According to PET-OMAD-S+D3(BJ) (machine-learned potential), a 2D slab of tetragonal aurous iodide (space group P42/ncm, No. 138) (layer count 1) has an energy of cleavage of 0.57 J/m^2.